Computed values

ReMgSr2O6 (C2/m), (001) facet, top layer O, then Sr
functional: r2SCAN
work function Φ: 2.91 eV

CdMgGe2As4 (I-4)
functional: r2SCAN+rVV10
ρ: 4.90 g cm⁻³
energy relative to competing phases: 6 meV atom⁻¹
cohesive energy of the solid: 3.18 eV atom⁻¹

CuPtNiHf (I-4m2)
functional: r2SCAN
electric field gradient asymmetry η at the hafnium nucleus: 0.00
V_zz(Ni): 0.56 ×10²¹ V/m²
electric field gradient asymmetry η at the nickel nucleus: 0.00

Ac2CaSi2 (P4/mbm)
functional: r2SCAN
average Bader volume of Ca: 16.4 Å^3
average Bader volume of Ac: 31.7 Å^3
average Bader volume of Si: 33.9 Å^3